Simulation summary

r²SCAN gives PdFe3P2 in Pmc21 a N(E_F) of 0.25 per eV per atom.
r²SCAN predicts that Pt6VMg in P4/mmm has a mean-field transition temperature T_MF of 281 K and a width of the magnon spectrum of 357 meV.
r²SCAN+U predicts that UMnMgO6 in P42nm has a Curie temperature T_C of 14 K, a mean-field transition temperature T_MF of 18 K, a Curie-Weiss temperature θ_CW of 18 K, a width of the magnon spectrum of 5.2 meV, a magnon stiffness constant D of 15 meV Å² and an exchange stiffness coefficient of 0.18 pJ/m.
r²SCAN with HSE06 band edges predicts that C on As's site in AgGa3As2Se2 in P-4m2 (in the growth that favours it most) has an E_f(q = 0, E_F = E_VBM) of 2.45 eV and an E_f(q = -1, E_F = E_VBM) of 2.50 eV.
r²SCAN predicts that U3K2Te4O18 in P-1 has an elastic modulus c11 of 121 GPa, an elastic modulus c12 of 13.2 GPa, an elastic modulus c13 of 10.8 GPa, an elastic modulus c22 of 117 GPa, an elastic modulus c23 of 23.7 GPa and an elastic modulus c33 of 74.5 GPa.
SevenNet-0 (machine-learned potential) gives SnGe3C2 in Cm (under 2 GPa) (remark: doubtful: it relaxed to a cell whose proportions differ from the given one's by over 8%) a frequency of the lowest Γ-point optical mode (negative values denote imaginary frequencies) of 51.95 cm-1.
r²SCAN + SOC gives valence-band holes in VHgAgO4 in C2 a Seebeck coefficient (1e+18 cm⁻³ doping, 600 K) of 741 uV/K, a Seebeck coefficient (1e+19 cm⁻³ doping, 600 K) of 542 uV/K, a Seebeck coefficient (1e+20 cm⁻³ doping, 600 K) of 344 uV/K and a Seebeck coefficient (1e+21 cm⁻³ doping, 600 K) of 152 uV/K.
r²SCAN predicts that Rh2LaSi2 in I4/mmm has a lanthanum 5d occupation number per atom of 2.2, a lanthanum 5d band centre (filled states only, Fermi level at zero) of -2.96 eV, a lanthanum 4f occupation number per atom of 0.2, a lanthanum 4f band centre (filled states only, Fermi level at zero) of -2.33 eV, a rhodium 4d occupation number per atom of 8.3 and a rhodium 4d band centre (filled states only, Fermi level at zero) of -3.44 eV.
r²SCAN+rVV10 gives orthorhombic ZnCl2(010) with a hexagonal HfB2(10-11) overlayer a shortest film–substrate distance of 1.93 Å and an interface dipole Δ of -1.04 eV.
r²SCAN gives Ga5Zn4Ag in C2/m a silver 4d occupation number per atom of 9.8, a silver 4d band centre (filled states only, Fermi level at zero) of -5.65 eV, a zinc 3d occupation number per atom of 10, a zinc 3d band centre (filled states only, Fermi level at zero) of -7.84 eV, a gallium 4s occupation number per atom of 1.3 and a gallium 4s band centre (filled states only, Fermi level at zero) of -5.95 eV.
PET-MAD-S 1.6 (machine-learned potential) gives Na5H4F in R-3m an average volume per atom of 13 Å3/atom.
r²SCAN gives RuLa2Ge3 in Fmmm an average volume per atom of 23 Å3/atom.
HSE06 + SOC predicts that electrons in SrS2O7 in P-1 has a Seebeck coefficient (1e+18 cm⁻³ doping, 600 K) of -522 uV/K, a Seebeck coefficient (1e+19 cm⁻³ doping, 600 K) of -326 uV/K and a Seebeck coefficient (1e+20 cm⁻³ doping, 600 K) of -147 uV/K.
r²SCAN gives TiPaNa2S4 in P2/m a sulfur 3p band centre (filled states only, Fermi level at zero) of -4.15 eV.
r²SCAN + SOC gives Sr2MgSbAs in Cmc21 an undoped Seebeck coefficient α at 600 K (scattering rate ∝ DOS) of -635 uV/K and an undoped Seebeck coefficient α at 900 K (scattering rate ∝ DOS) of -446 uV/K.
r²SCAN predicts that Ga3MoZr in C2 has an E_form of -0.4 eV/atom.